DFT results

r2SCAN+D4 predicts that Be2Si2PSb3 (space group C2, monoclinic) has a volume of the unit cell of 354.6 Å³ and a number of formula units Z of 2.
SevenNet-l3i5 (machine-learned potential) predicts that EuCu2Ge2 (space group Fmmm, orthorhombic) has a volume of the unit cell (Z = 4) of 361.8 Å³.
r2SCAN+U predicts that Fe2OF3 (space group P21, monoclinic) has a volume of the unit cell of 139.4 Å³, a number of formula units Z of 2 and a volume per atom of 11.62 Å³.
GGA-PBEsol gives Ti3TaC3 (space group Cmcm, orthorhombic) a volume of the unit cell (Z = 4) of 318.4 Å³.
r²SCAN gives Pd4Ag4Au (space group I4/mmm) a volume of the unit cell (18 atoms) of 291.2 Å³ and a volume per atom of 16.18 Å³.
r²SCAN predicts that Na6WN4 (space group P42/nmc, tetragonal) has a volume of the unit cell (Z = 2) of 317.5 Å³.
r²SCAN predicts that Mn2NiGa martensite (space group I-4m2, tetragonal) has a volume of the unit cell (Z = 2) of 103.5 Å³.
r²SCAN gives V5Ru (space group P4/mmm, tetragonal) a volume of the unit cell (Z = 1) of 79.35 Å³ and a volume per atom of 13.23 Å³.
r²SCAN predicts that Ni2CuAl (space group Cmmm) has a volume of the unit cell of 90.24 Å³ and a number of atoms in the cell of 8.
GGA-PBE gives CaPd5 (space group P6/mmm, hexagonal) a volume of the unit cell of 111.9 Å³ and a number of atoms in the cell of 6.
r2SCAN+rVV10 gives HfVTe4 (space group C2/m, monoclinic) a volume of the unit cell (Z = 2) of 340.8 Å³.
r²SCAN gives ordered AgHgPSe3.5S0.5 (space group P1, triclinic) a volume of the unit cell (14 atoms) of 352.0 Å³ and a volume per atom of 25.14 Å³.
GGA-PBE gives WPdSi (space group Pnma, orthorhombic) a volume of the unit cell of 177.3 Å³ and a number of formula units Z of 4.
GGA-PBEsol predicts that MgCd3Pb2O8 (space group R-3m) has a volume of the unit cell (hexagonal axes) of 584.4 Å³ and a number of formula units Z of 3.
r2SCAN+rVV10 gives Sr2InAlSe5 (space group Cmc21, orthorhombic) a volume of the unit cell of 941.4 Å³, a number of formula units Z of 4 and a volume per atom of 26.15 Å³.
r²SCAN predicts that Nb2VN5 (space group C2/m) has a volume of the unit cell of 186.2 Å³ and a number of formula units Z of 2.
HSE predicts that LiGaGe2N4 (space group I-4, tetragonal) has a volume of the unit cell (16 atoms) of 174.1 Å³ and a volume per atom of 10.88 Å³.
r²SCAN predicts that YFeIrSi2 (space group I-4m2, tetragonal) has a volume of the unit cell (10 atoms) of 156.5 Å³ and a volume per atom of 15.65 Å³.
GGA-PBEsol gives Hf2Mn2N (space group Cmmm, orthorhombic) a volume of the unit cell of 136.3 Å³ and a number of atoms in the cell of 10.
GGA-PBEsol predicts that GaBiO4 (space group Cmmm) has a volume of the unit cell (12 atoms) of 142.5 Å³.
GGA-PBEsol predicts that Nb2Ag (space group Cmmm) has a volume of the unit cell of 206.5 Å³ and a number of formula units Z of 4.
r²SCAN predicts that ordered NaIn0.5Al0.5Se2 (space group I-4, tetragonal) has a volume of the unit cell (16 atoms) of 450.9 Å³.
HSE gives Mo2VSi3 (space group Amm2, orthorhombic) a volume of the unit cell (Z = 2) of 162.6 Å³ and a volume per atom of 13.55 Å³.
r²SCAN predicts that cubic CsGeI3 has a volume of the unit cell of 208.3 Å³, a number of formula units Z of 1 and a volume per atom of 41.67 Å³.
GGA-PBE gives TaNbCN (space group Pmm2, orthorhombic) a volume of the unit cell of 90.01 Å³ and a number of formula units Z of 2.
MACE-MPA-0 (machine-learned potential) gives HfCoSi4 (space group Amm2) a volume of the unit cell (12 atoms) of 169.2 Å³.
HSE predicts that Ba2La2Si3Ge (space group Cm, monoclinic) has a volume of the unit cell of 468.5 Å³, a number of formula units Z of 2 and a volume per atom of 29.28 Å³.
r²SCAN predicts that Tl2Ba2GeSe5 (space group I4/mcm, tetragonal) has a volume of the unit cell (Z = 8) of 2466 Å³.
PET-OMat-S (machine-learned potential) gives HfPd5 (space group F-43m) a volume of the unit cell (24 atoms) of 395.5 Å³.
GGA-PBEsol predicts that Ni4Ag3In3 (space group P2/m, monoclinic) has a volume of the unit cell (Z = 1) of 163.8 Å³ and a volume per atom of 16.38 Å³.
r²SCAN predicts that Rb2NiSe3 (space group C2/m, monoclinic) has a volume of the unit cell (Z = 4) of 808.1 Å³.
GGA-PBEsol gives SnSe2O6 (space group P21/c, monoclinic) a volume of the unit cell of 271.5 Å³ and a number of atoms in the cell of 18.